{"formula": "Zr3Ag4", "sg": "I4/mmm", "xc": "DFT-r2SCAN", "remark": "the magnetic order is undecided", "maximum local moment m_max [μ_B]": 0.32, "Js [T]": 0.00, "magnitude of the spin polarization at the Fermi level [%]": 0.00, "energetic preference for ferromagnetism over the lowest-lying alternative ordering [meV per magnetic atom]": -1}
{"formula": "Sr2CoNiGe2N", "sg": "Cm", "xc": "DFT-r2SCAN", "maximum local moment m_max [μ_B]": 1.21, "Js [T]": 0.00, "magnitude of the spin polarization at the Fermi level [%]": 0.00, "energetic preference for ferromagnetism over the lowest-lying alternative ordering [meV per magnetic atom]": -11}
{"formula": "LiMnCrS3", "sg": "R3c", "xc": "DFT-r2SCAN", "maximum local moment m_max [μ_B]": 4.17, "Js [T]": 0.37, "energetic preference for ferromagnetism over the lowest-lying alternative ordering [meV per magnetic atom]": -54}
{"formula": "NiCu7", "sg": "R-3m", "xc": "DFT-r2SCAN", "remark": "the magnetic order is undecided", "maximum local moment m_max [μ_B]": 0.45, "Js [T]": 0.05, "magnitude of the spin polarization at the Fermi level [%]": 14, "energetic preference for ferromagnetism over the lowest-lying alternative ordering [meV per magnetic atom]": 0.0}
{"formula": "MnCo3NiAl5", "sg": "R3m", "xc": "DFT-r2SCAN", "maximum local moment m_max [μ_B]": 3.36, "Js [T]": 0.56, "magnitude of the spin polarization at the Fermi level [%]": 38, "energetic preference for ferromagnetism over the lowest-lying alternative ordering [meV per magnetic atom]": 19}
{"formula": "ZnNiGe2O6", "sg": "R3", "xc": "r2SCAN+U", "maximum local moment m_max [μ_B]": 1.70, "Js [T]": 0.00, "energetic preference for ferromagnetism over the lowest-lying alternative ordering [meV per magnetic atom]": -2}
{"formula": "Mg2MnGa6", "sg": "R-3m", "xc": "DFT-r2SCAN", "maximum local moment m_max [μ_B]": 2.87, "Js [T]": 0.00, "magnitude of the spin polarization at the Fermi level [%]": 0.00, "energetic preference for ferromagnetism over the lowest-lying alternative ordering [meV per magnetic atom]": -66}
{"formula": "Y6MgFe2", "sg": "Immm", "xc": "DFT-r2SCAN", "maximum local moment m_max [μ_B]": 2.55, "Js [T]": 0.10, "magnitude of the spin polarization at the Fermi level [%]": 20, "energetic preference for ferromagnetism over the lowest-lying alternative ordering [meV per magnetic atom]": 8}
{"formula": "Mg3VO4", "sg": "I4/mmm", "xc": "r2SCAN+U", "maximum local moment m_max [μ_B]": 2.20, "Js [T]": 0.00, "energetic preference for ferromagnetism over the lowest-lying alternative ordering [meV per magnetic atom]": -75}
{"formula": "K2NaVOF5", "sg": "I4mm", "xc": "r2SCAN+U", "remark": "the magnetic order is undecided", "maximum local moment m_max [μ_B]": 0.74, "Js [T]": 0.08, "energetic preference for ferromagnetism over the lowest-lying alternative ordering [meV per magnetic atom]": 0.0}
{"formula": "Fe5Co9NiSi5", "sg": "Imm2", "xc": "DFT-r2SCAN", "maximum local moment m_max [μ_B]": 3.10, "Js [T]": 1.53, "magnitude of the spin polarization at the Fermi level [%]": 39, "energetic preference for ferromagnetism over the lowest-lying alternative ordering [meV per magnetic atom]": 58}
{"formula": "MnAlGe (manganese aluminum germanide)", "sg": "Imm2", "xc": "DFT-r2SCAN", "maximum local moment m_max [μ_B]": 2.90, "Js [T]": 0.00, "magnitude of the spin polarization at the Fermi level [%]": 0.00, "energetic preference for ferromagnetism over the lowest-lying alternative ordering [meV per magnetic atom]": -184, "expt.": "MnAlGe (Cu2Sb type, P4/nmm): ordered moment = 1.7 μB (for Mn, M(I) site); MnAlGe (P4/nmm): saturation magnetisation = 0.36 T"}